Calculated properties

Within HSE06, Sc5Ru4In (P4/mmm, #123) is found to have a unit cell volume of 174.9 Å³ and a number of formula units Z of 1.